First-principles data

HfZrN2 (P-6m2), started as P3m1 / r2SCAN / density of states within about 0.2 eV of the Fermi energy: 0.257 states/eV per atom / total-energy difference E − E_P-6m2: 0.00 meV per atom
lanthanum yttrium oxide La2YO3 (P-3m1), under biaxial strain of +1.2% in the (0001) plane / HSE06 / density of states within about 0.2 eV of the Fermi energy: 0.398 states/eV per atom / E(ε) − E(0): 1.935 meV per atom / avg. in-plane stress (+ = tension): 1.927 GPa
Ta-Nb-Rh compound Ta3Nb4Rh (P4/mmm) / optB88-vdW / density of states within about 0.2 eV of the Fermi energy: 0.972 states/eV per atom
Nb-Rh compound NbRh8 (I4/mmm), (0 0 1)-oriented surface, 7.6 Å thick layer / PBEsol / density of states within about 0.2 eV of the Fermi energy: 1.550 states/eV per atom
AgZn5 (Cmmm) / rev-vdW-DF2 / density of states within about 0.2 eV of the Fermi energy: 0.296 states/eV per atom
Ti6Al2C (Fm-3m), (111) surface, 14.1 Å film / LDA / density of states within about 0.2 eV of the Fermi energy: 1.511 states/eV per atom / maximum atom-resolved spin moment: 0.000 μB
cubic O3SrV / r²SCAN+SOC / density of states within about 0.2 eV of the Fermi energy: 0.294 states/eV per atom / maximum atom-resolved spin moment: 1.008 μB / max. abs. orbital moment on a single atom: 0.021 μB
BaInGa3 (I-4m2) / r²SCAN+rVV10 / density of states within about 0.2 eV of the Fermi energy: 0.208 states/eV per atom
Ti-Ni compound TiNi2 (Cmcm) / r2SCAN (remark: doubtful: the average over energy may be far from the value at the Fermi level itself, and can even change the other way) / density of states within about 0.2 eV of the Fermi energy: 0.859 states/eV per atom
Mg-Pt-In compound MgPt2In (Fm-3m) / PBEsol / density of states within about 0.2 eV of the Fermi energy: 0.401 states/eV per atom / average v_F: 8.931 10⁵ m/s
YPd2Cd (P63/mmc), at 9 GPa / vdW-DF3-opt1 / density of states within about 0.2 eV of the Fermi energy: 0.469 states/eV per atom
Pt3Pd (I4/mmm), +3% biaxial strain in the (001) plane / rMS-RPBEl / density of states within about 0.2 eV of the Fermi energy: 1.618 states/eV per atom / average v_F: 3.101 10⁵ m/s / avg. in-plane stress (+ = tension): 4.464 GPa
Pt-Ag-Cu compound Pt2AgCu5 (I4/mmm) / vdW-DF-cx / density of states within about 0.2 eV of the Fermi energy: 0.370 states/eV per atom
Pd-Cu compound PdCu2 (C2/m) / LDA / density of states within about 0.2 eV of the Fermi energy: 0.326 states/eV per atom
CLa2Pb2Ru2 (C2/m), 0.5 GPa / AM05 / density of states within about 0.2 eV of the Fermi energy: 0.588 states/eV per atom
titanium niobium molybdenum carbide Ti2NbMoC4 (R-3m), (11-20)-oriented surface, 7.7 Å thick layer / LDA / density of states within about 0.2 eV of the Fermi energy: 0.439 states/eV per atom
ruthenium tantalum carbide Ru2Ta2C3 (C2/m) / r2SCAN / density of states within about 0.2 eV of the Fermi energy: 0.340 states/eV per atom / Voigt–Reuss–Hill shear modulus: 122.1 GPa / Hill-averaged Young's modulus: 315.2 GPa / isotropic Poisson ratio (VRH): 0.290 / longitudinal wave speed c_L in a polycrystal: 5.856 km/s / transverse wave speed c_T in a polycrystalline solid: 3.182 km/s
MnCr2TaO8 (Cmmm), (010) surface, 9.6 Å film / r²SCAN+rVV10 (remark: not the ground state) / density of states within about 0.2 eV of the Fermi energy: 0.316 states/eV per atom / spin polarization ratio near the Fermi energy: 100 % / maximum atom-resolved spin moment: 2.877 μB
GeSiSn2 (Pmm2), 2 GPa / SCAN / density of states within about 0.2 eV of the Fermi energy: 0.039 states/eV per atom
YCuMnGe2 (I-4m2), +1.5% uniaxial strain along [110] / r²SCAN+rVV10 / density of states within about 0.2 eV of the Fermi energy: 0.400 states/eV per atom / spin polarization ratio near the Fermi energy: -35.71 % / maximum atom-resolved spin moment: 3.630 μB / E(ε) − E(0): 1.596 meV per atom / uniaxial stress (+ tensile, − compressive): 1.958 GPa
SrCaPd2Al4Si2 (C2), +1.2% biaxial strain in the (100) plane / HSE06 / density of states within about 0.2 eV of the Fermi energy: 0.221 states/eV per atom / E(ε) − E(0): 2.651 meV per atom / avg. in-plane stress (+ = tension): 1.718 GPa
CMn2ScSi2Y (Cm), (0 1 0)-oriented surface, 3.7 Å thick layer / optB88-vdW / density of states within about 0.2 eV of the Fermi energy: 0.786 states/eV per atom / spin polarization ratio near the Fermi energy: -1.22 % / maximum atom-resolved spin moment: 2.959 μB
Pt-Cu compound Pt5Cu (P-62m) / MGGAC / density of states within about 0.2 eV of the Fermi energy: 1.558 states/eV per atom
CGeSn2 (Fmm2) / r2SCAN / density of states within about 0.2 eV of the Fermi energy: 0.282 states/eV per atom / average v_F: 8.180 10⁵ m/s
Ni-Pt-Sn compound NiPtSn8 (C222) / PBEsol / density of states within about 0.2 eV of the Fermi energy: 0.367 states/eV per atom
Gd-Ni-In compound Gd2Ni2In (P4/mbm) / r2SCAN / density of states within about 0.2 eV of the Fermi energy: 0.728 states/eV per atom / spin polarization ratio near the Fermi energy: 0.50 % / Voigt–Reuss–Hill shear modulus: 35.08 GPa / Hill-averaged Young's modulus: 92.40 GPa / C11: 122.7 GPa / C12: 63.87 GPa
vanadium manganese germanide VMn2Ge (P4/mmm), under biaxial strain of +2.4% in the (100) plane / LDA+SOC / density of states within about 0.2 eV of the Fermi energy: 0.908 states/eV per atom / maximum atom-resolved spin moment: 0.588 μB / max. abs. orbital moment on a single atom: 0.010 μB
chromium cadmium carbide Cr2CdC (R3m) / r2SCAN / density of states within about 0.2 eV of the Fermi energy: 0.521 states/eV per atom / average v_F: 2.627 10⁵ m/s / spin polarization ratio near the Fermi energy: -0.78 % / Voigt–Reuss–Hill shear modulus: 63.89 GPa / Hill-averaged Young's modulus: 163.2 GPa / C11: 224.1 GPa
C4HfNbSi2 (P3m1), under biaxial strain of -0.75% in the (0001) plane / optB88-vdW / density of states within about 0.2 eV of the Fermi energy: 0.379 states/eV per atom / E(ε) − E(0): 1.562 meV per atom / avg. in-plane stress (+ = tension): -2.604 GPa
Mg-Au-In compound Mg3Au2In (P4/mmm) / PBEsol (remark: doubtful) / density of states within about 0.2 eV of the Fermi energy: 0.326 states/eV per atom
CaAlLaGa (F-43m), on the lattice of CaMgLaGa / HSE06 / density of states within about 0.2 eV of the Fermi energy: 0.644 states/eV per atom / average v_F: 5.746 10⁵ m/s
Co-Au-Cu-Sn compound CoAu2CuSn2 (Immm), uniaxial strain ∥ [100]: +0.75% / TASK (remark: not the ground state; doubtful: the run may have ended in a false, metastable or unconverged electronic or spin state) / density of states within about 0.2 eV of the Fermi energy: 0.536 states/eV per atom / spin polarization ratio near the Fermi energy: -49.23 % / maximum atom-resolved spin moment: 1.666 μB